Calculated properties

HSE06 gives a (011)-oriented triclinic C$_{2}$H$_{8}$Br$_{3}$CuNO surface (P$\bar{1}$) (top layer 2 H, then 2 H and C, from the bulk band edges) a surface electron affinity of 4.17 eV.
HSE06 gives a (010)-oriented monoclinic CdZnTeSe surface (Cc) (top layer ZnSe, then CdTe, from the bulk band edges) a surface electron affinity of 4.13 eV.
r²SCAN predicts that the (100) surface of Ca2PtO4 (Pbam) (14.3 Å film) has a surface electron affinity of 3.59 eV.
r²SCAN gives the (010) surface of SrBiO3 (P21/c) (ending in O over O and SrO, from the bulk band edges) a surface electron affinity of 4.15 eV.
r2SCAN+U gives the (110) facet of KNiGa2(PO4)3·2H2O (C2/c, #15) (outermost layer O, subsurface H, a half layer of O and P, from the bulk band edges) a surface electron affinity of 3.08 eV.
HSE06 predicts that a (001)-oriented tetragonal Cd$_{5}$TeS$_{4}$ surface (I$\bar{4}$m2) (top layer half a plane of Cd, then Te, from the bulk band edges) has a surface electron affinity of 4.02 eV.
r2SCAN+U predicts that a (001)-oriented triclinic FeVO$_{4}$·H$_{2}$O surface (P$\bar{1}$) (top layer O, then O and FeH$_{2}$, from the bulk band edges) has a surface electron affinity of 4.89 eV.
HSE06 predicts that a (001)-oriented tetragonal SrAgSF surface (P4/nmm) (top layer half a plane of Ag, then S, from the bulk band edges) has a surface electron affinity of 3.33 eV.
PBEsol predicts that a (010)-oriented double perovskite Sr$_{2}$LuNbO$_{6}$ surface (5.8 Å slab) has a surface electron affinity of 1.73 eV.
rVV10 gives a freestanding sheet of PbAt$_{2}$ (2L, θ = 0°, At aligned over a deeper At atom) an electron affinity of 4.19 eV.
PBEsol gives a (101)-oriented tetragonal AcZnAsO surface (P4/nmm) (7.6 Å slab) a surface electron affinity of 3.20 eV.
HSE06 predicts that a (11$\bar{1}$)-oriented monoclinic Cu$_{2}$ScO$_{4}$ surface (C2/c) (top layer O, then ScO, from the bulk band edges) has a surface electron affinity of 4.83 eV.
HSE06 gives a (201)-oriented alpha-La$_{2}$S$_{3}$ surface (top layer La (out of LaS), then half a plane of S, S (out of LaS), S, La (out of LaS), S, half a plane of S, S (out of LaS) and 4 La, from the bulk band edges) a surface electron affinity of 3.77 eV.
r²SCAN predicts that the (001) facet of tolovkite (IrSbS) (9.0 Å slab) has a surface electron affinity of 4.62 eV.
r²SCAN gives a (100)-oriented orthorhombic Ru$_{2}$Si$_{3}$ surface (Pbcn) (top layer half a plane of Si, then Si and Ru, from the bulk band edges) a surface electron affinity of 4.26 eV.
HSE06 gives the (001) surface of SrCa3Sn2 (Pmc21) (ending in Sr over Ca, from the bulk band edges) a surface electron affinity of 1.62 eV.
HSE06 predicts that a (100)-oriented tetragonal SrCaO$_{2}$ surface (I4$_{1}$/amd) (top layer SrCaO$_{2}$, then SrCaO$_{2}$, from the bulk band edges) has a surface electron affinity of -0.37 eV.
rSCAN gives a freestanding sheet of Hf$_{4}$TiSSe$_{9}$ an electron affinity of 5.29 eV.
r2SCAN+rVV10 predicts that a (10$\bar{1}$0)-oriented trigonal Nd$_{2}$TeS$_{2}$ surface (P$\bar{3}$m1) (top layer half a plane of Te, then NdS, from the bulk band edges) (remark: 4f levels left out) has a surface electron affinity of 3.75 eV.
r2SCAN+U gives a (11$\bar{2}$0)-oriented trigonal InAlVF$_{6}$ surface (P312) (top layer F, then F and F, from the bulk band edges) a surface electron affinity of 2.43 eV.
HSE06 predicts that a (11$\bar{2}$0)-oriented trigonal La$_{6}$ZnGe$_{2}$S$_{14}$ surface (P3) (top layer La, then La and S, from the bulk band edges) has a surface electron affinity of 1.92 eV.
r2SCAN+SOC predicts that a (101)-oriented tetragonal AgPbSeF surface (P4/nmm) (11.2 Å slab) has a surface electron affinity of 4.08 eV.
r2SCAN+U gives the (10-1) surface of Cr(SO4)F (C2/c) (ending in O over CrSO2F, from the bulk band edges) a surface electron affinity of 5.09 eV.
HSE06 gives the (110) surface of CoF2 (P42/mnm) (ending in F over Co2F2, from the bulk band edges) a surface electron affinity of 3.07 eV.